First-principles data

YPd2Al3 [P6/mmm]; DFT (r2SCAN) (remark: metallic, and in good metals electrons carry most of the heat); electronic thermal conductivity by Wiedemann Franz at 300 K: 50 W/(m K); bulk over shear modulus: 1.71; longitudinal sound speed: 6.02 km/s; transverse sound speed: 3.45 km/s; mean sound speed: 3.83 km/s; Debye temperature: 439 K; minimum lattice thermal conductivity: 1.1 W/(m K)
intermetallic W3Mo [Fm-3m]; DFT (r2SCAN) (remark: metallic, and in good metals electrons carry most of the heat); electronic thermal conductivity by Wiedemann Franz at 300 K: 120 W/(m K); bulk over shear modulus: 2.07; longitudinal sound speed: 5.47 km/s; transverse sound speed: 2.97 km/s; mean sound speed: 3.31 km/s; Debye temperature: 392 K; minimum lattice thermal conductivity: 1.0 W/(m K)
SrCaSi4 (strontium calcium silicide) [P-3m1]; DFT (r2SCAN) (remark: metallic, and in good metals electrons carry most of the heat); electronic thermal conductivity by Wiedemann Franz at 300 K: 30 W/(m K); bulk over shear modulus: 1.61; longitudinal sound speed: 6.20 km/s; transverse sound speed: 3.61 km/s; mean sound speed: 4.01 km/s; Debye temperature: 423 K; minimum lattice thermal conductivity: 0.94 W/(m K)
HfMn6Ge6 (hafnium manganese germanide) [P6/mmm]; DFT (r2SCAN) (remark: metallic, and in good metals electrons carry most of the heat); electronic thermal conductivity by Wiedemann Franz at 300 K (PBEsol): 9.5 W/(m K); bulk over shear modulus: 1.43; longitudinal sound speed: 5.75 km/s; transverse sound speed: 3.46 km/s; mean sound speed: 3.83 km/s; Debye temperature: 472 K; minimum lattice thermal conductivity: 1.2 W/(m K)
DyMg [Pm-3m]; DFT (r2SCAN) (remark: metallic, and in good metals electrons carry most of the heat); electronic thermal conductivity by Wiedemann Franz at 300 K: 17 W/(m K); bulk over shear modulus: 1.95; longitudinal sound speed: 3.53 km/s; transverse sound speed: 1.95 km/s; mean sound speed: 2.17 km/s; Debye temperature: 215 K; minimum lattice thermal conductivity: 0.46 W/(m K)
Y3TaN4 (yttrium tantalum nitride) [Cmmm]; DFT (r2SCAN) (remark: metallic, and in good metals electrons carry most of the heat); electronic thermal conductivity by Wiedemann Franz at 300 K (PBEsol): 33 W/(m K); bulk over shear modulus: 1.38; longitudinal sound speed: 7.21 km/s; transverse sound speed: 4.38 km/s; mean sound speed: 4.83 km/s; Debye temperature: 609 K; minimum lattice thermal conductivity: 1.6 W/(m K)
intermetallic TiMo [Imma]; DFT (r2SCAN) (remark: metallic, and in good metals electrons carry most of the heat); electronic thermal conductivity by Wiedemann Franz at 300 K: 24 W/(m K); bulk over shear modulus: 3.43; longitudinal sound speed: 5.66 km/s; transverse sound speed: 2.59 km/s; mean sound speed: 2.92 km/s; Debye temperature: 346 K; minimum lattice thermal conductivity: 0.95 W/(m K)
MnP-type molybdenum monoarsenide; DFT (r2SCAN) (remark: metallic, and in good metals electrons carry most of the heat); electronic thermal conductivity by Wiedemann Franz at 300 K: 13 W/(m K); bulk over shear modulus: 2.07; longitudinal sound speed: 5.81 km/s; transverse sound speed: 3.15 km/s; mean sound speed: 3.52 km/s; Debye temperature: 413 K; minimum lattice thermal conductivity: 1.0 W/(m K)